Sr5PdAg2 (Pbam) | r2SCAN meta-GGA | plasma frequency ωp: 2.58 eV | root mean square (RMS) electron velocity on the Fermi surface: 3.76 ×10⁵ m/s | ρ0λ product: 29.2 ×10⁻¹⁶ Ω m² | plasma frequency along the direction where it is lowest: 2.32 eV | maximum plasma frequency: 2.79 eV | best-axis ρλ: 25.6 ×10⁻¹⁶ Ω m²
La3Ni3Al2 (Pnma) | r2SCAN meta-GGA | plasma frequency ωp: 2.01 eV | root mean square (RMS) electron velocity on the Fermi surface: 2.13 ×10⁵ m/s | ρ0λ product: 27.5 ×10⁻¹⁶ Ω m² | plasma frequency along the direction where it is lowest: 1.81 eV | maximum plasma frequency: 2.31 eV | best-axis ρλ: 22.5 ×10⁻¹⁶ Ω m²
Mg16AgAl12 (R3m, no. 160) | r2SCAN meta-GGA | plasma frequency ωp: 4.24 eV | root mean square (RMS) electron velocity on the Fermi surface: 6.53 ×10⁵ m/s | ρ0λ product: 19.4 ×10⁻¹⁶ Ω m² | plasma frequency along the direction where it is lowest: 4.05 eV | maximum plasma frequency: 4.33 eV | best-axis ρλ: 18.8 ×10⁻¹⁶ Ω m²
Zr5Zn4Al (P4/mmm, no. 123) | r2SCAN meta-GGA | plasma frequency ωp: 2.68 eV | root mean square (RMS) electron velocity on the Fermi surface: 3.43 ×10⁵ m/s | ρ0λ product: 24.6 ×10⁻¹⁶ Ω m² | plasma frequency along the direction where it is lowest: 1.85 eV | maximum plasma frequency: 3.01 eV | best-axis ρλ: 19.7 ×10⁻¹⁶ Ω m²
HfTi2Ni2Pd2As4 (Pm) | r2SCAN meta-GGA | plasma frequency ωp: 0.88 eV | root mean square (RMS) electron velocity on the Fermi surface: 1.86 ×10⁵ m/s | ρ0λ product: 132 ×10⁻¹⁶ Ω m² | plasma frequency along the direction where it is lowest: 0.60 eV | maximum plasma frequency: 1.04 eV | best-axis ρλ: 95.4 ×10⁻¹⁶ Ω m²
Sc4Co2NiIr (R-3m, no. 166) | r2SCAN meta-GGA | plasma frequency ωp: 4.23 eV | root mean square (RMS) electron velocity on the Fermi surface: 5.63 ×10⁵ m/s | ρ0λ product: 15.9 ×10⁻¹⁶ Ω m² | plasma frequency along the direction where it is lowest: 4.19 eV | maximum plasma frequency: 4.32 eV | best-axis ρλ: 15.4 ×10⁻¹⁶ Ω m²
BaAu2Zn (R-3m, no. 166) | r2SCAN meta-GGA | plasma frequency ωp: 5.23 eV | root mean square (RMS) electron velocity on the Fermi surface: 7.79 ×10⁵ m/s | ρ0λ product: 15.5 ×10⁻¹⁶ Ω m² | plasma frequency along the direction where it is lowest: 3.09 eV | maximum plasma frequency: 6.02 eV | best-axis ρλ: 12.4 ×10⁻¹⁶ Ω m²
MnCu8Zn2 (P-1, no. 2) | r2SCAN meta-GGA | plasma frequency ωp: 5.43 eV | root mean square (RMS) electron velocity on the Fermi surface: 7.10 ×10⁵ m/s | ρ0λ product: 12.6 ×10⁻¹⁶ Ω m² | plasma frequency along the direction where it is lowest: 4.29 eV | maximum plasma frequency: 6.34 eV | best-axis ρλ: 9.70 ×10⁻¹⁶ Ω m²
Ba4Sc3UO12 (Im-3m, no. 229) | r2SCAN meta-GGA | plasma frequency ωp: 0.68 eV | root mean square (RMS) electron velocity on the Fermi surface: 0.55 ×10⁵ m/s | ρ0λ product: 63.6 ×10⁻¹⁶ Ω m² | transport spin polarization: -100 %
La4YSe7 (Cm, no. 8) | r²SCAN+rVV10 | plasma frequency ωp: 1.83 eV | root mean square (RMS) electron velocity on the Fermi surface: 4.97 ×10⁵ m/s | ρ0λ product: 74.3 ×10⁻¹⁶ Ω m² | plasma frequency along the direction where it is lowest: 0.88 eV | maximum plasma frequency: 2.72 eV | best-axis ρλ: 34.9 ×10⁻¹⁶ Ω m²
HfPdAl (P-62m, no. 189) | r2SCAN meta-GGA | plasma frequency ωp: 2.95 eV | root mean square (RMS) electron velocity on the Fermi surface: 4.83 ×10⁵ m/s | ρ0λ product: 27.5 ×10⁻¹⁶ Ω m² | plasma frequency along the direction where it is lowest: 0.97 eV | maximum plasma frequency: 4.92 eV | best-axis ρλ: 9.91 ×10⁻¹⁶ Ω m²
Sr3Ga2Al (P21/c, no. 14) | r2SCAN meta-GGA | plasma frequency ωp: 1.70 eV | root mean square (RMS) electron velocity on the Fermi surface: 2.56 ×10⁵ m/s | ρ0λ product: 47.2 ×10⁻¹⁶ Ω m² | plasma frequency along the direction where it is lowest: 1.40 eV | maximum plasma frequency: 1.85 eV | best-axis ρλ: 40.2 ×10⁻¹⁶ Ω m²
HfTi3Al2 (P-3m1, no. 164) | r2SCAN meta-GGA | plasma frequency ωp: 3.37 eV | root mean square (RMS) electron velocity on the Fermi surface: 2.84 ×10⁵ m/s | ρ0λ product: 12.8 ×10⁻¹⁶ Ω m² | plasma frequency along the direction where it is lowest: 3.05 eV | maximum plasma frequency: 3.93 eV | best-axis ρλ: 10.0 ×10⁻¹⁶ Ω m²
HfAu2Zn3 (P6/mmm, no. 191) | r2SCAN meta-GGA | plasma frequency ωp: 4.73 eV | root mean square (RMS) electron velocity on the Fermi surface: 6.71 ×10⁵ m/s | ρ0λ product: 16.4 ×10⁻¹⁶ Ω m² | plasma frequency along the direction where it is lowest: 3.86 eV | maximum plasma frequency: 6.11 eV | best-axis ρλ: 11.7 ×10⁻¹⁶ Ω m²
Y3Al3Ge2 (Cmcm, no. 63) | r2SCAN meta-GGA | plasma frequency ωp: 2.90 eV | root mean square (RMS) electron velocity on the Fermi surface: 4.25 ×10⁵ m/s | ρ0λ product: 26.2 ×10⁻¹⁶ Ω m² | plasma frequency along the direction where it is lowest: 2.80 eV | maximum plasma frequency: 3.06 eV | best-axis ρλ: 24.1 ×10⁻¹⁶ Ω m²
CaPt2Si2 (I4/mmm, no. 139) | r2SCAN meta-GGA | plasma frequency ωp: 5.33 eV | root mean square (RMS) electron velocity on the Fermi surface: 6.38 ×10⁵ m/s | ρ0λ product: 11.4 ×10⁻¹⁶ Ω m² | plasma frequency along the direction where it is lowest: 4.89 eV | maximum plasma frequency: 5.54 eV | best-axis ρλ: 10.2 ×10⁻¹⁶ Ω m²